Calculated properties

compound  method  energy relative to the starting structure [eV]
Si: the Si(001) surface with 2 F and 1 Si added, structure ca9579  r²SCAN  -3.84